{"formula": "CsGeIBr₂", "sg": "No. 123", "xc": "r2SCAN+rVV10", "formation energy [eV/atom]": -1.12}
{"formula": "MnWNb₂", "sg": "No. 123", "xc": "r²SCAN", "formation energy [eV/atom]": 0.04}
{"formula": "U₂CrTl₃S₆", "sg": "No. 12", "xc": "r2SCAN+rVV10", "formation energy [eV/atom]": -1.14}
{"formula": "Nb₅Ti₃Ba₂O₁₂", "sg": "No. 99", "xc": "r²SCAN", "formation energy [eV/atom]": -2.83}
{"formula": "InTl₂Na₃O₆", "sg": "No. 12", "xc": "r²SCAN", "formation energy [eV/atom]": -1.43}
{"formula": "VNa₄O₄", "sg": "No. 2", "xc": "r2SCAN+U", "formation energy [eV/atom]": -2.05}
{"formula": "SnZr₅Te₂", "sg": "No. 140", "xc": "r2SCAN+rVV10", "formation energy [eV/atom]": -0.71}
{"formula": "Ba₃In₂H₆P₆O₁₈", "sg": "No. 148", "xc": "r²SCAN", "formation energy [eV/atom]": -2.17}
{"formula": "CaNi5As2", "sg": "Immm", "xc": "r²SCAN", "formation energy [eV/atom]": -0.41}
{"formula": "Cs3Cu2I5", "sg": "Pnma", "xc": "rVV10", "formation energy [eV/atom]": -1.02}
{"formula": "Al₂Ba₃Sb₄", "sg": "No. 62", "xc": "HSE", "formation energy [eV/atom]": -0.91}
{"formula": "calcium tungsten oxide (CaWO₄)", "sg": "No. 88", "xc": "PBE+U", "formation energy [eV/atom]": -2.76, "measured": "formation enthalpy -1645.2 kJ/mol (scheelite, 298.15 K)"}